When tetragonal MnAl<sub>2</sub>Te<sub>4</sub> (I-42m) is calculated with r2SCAN+rVV10, the average self-force constant of Mn is 93 N/m, the average self-force constant of Al is 130 N/m and the average self-force constant of Te is 108 N/m.
We ran r2SCAN meta-GGA on orthorhombic Ca<sub>2</sub>CuO<sub>3</sub> (Immm) and found that its softest optical mode frequency at q = 0 (negative if unstable) is 165.3 1/cm.
When tetragonal Ba<sub>2</sub>Pt<sub>3</sub>CuGa<sub>4</sub> (P-4m2) is calculated with r2SCAN meta-GGA, the D(E<sub>F</sub>) is 0.51 per eV per atom.
We ran r2SCAN meta-GGA on the neutral V<sub>Y</sub> defect in alpha-YSF (yttrium-rich environment) and found that its defect formation energy without geometry optimisation is 11.34 eV and its change in net magnetisation is 1 μ_B.
When NiCuAuZn (Pmmm) is calculated with r2SCAN meta-GGA, the Zn 3d orbital occupancy per atom is 10 and the DOS-weighted average of E − E<sub>F</sub> over occupied Zn 3d states is -7.55 eV.
When CdMgSe2 (P4/mmm) (on the lattice of CdMgS2) is calculated with r2SCAN meta-GGA, the softest optical mode frequency at q = 0 (negative if unstable) is 51.57 1/cm.
When the neutral V<sub>Ag</sub> defect in tetragonal Ag<sub>3</sub>Ga<sub>2</sub>AlSe<sub>6</sub> (I-4) (2c site (0, 0.5, 0.25), under Ag-rich conditions) is calculated with r2SCAN meta-GGA, the defect formation energy without geometry optimisation is 1.07 eV.
We ran r2SCAN meta-GGA on a (102) slab of tetragonal NiPd<sub>3</sub> (P4/nmm) and found that its workfunction is 4.82 eV.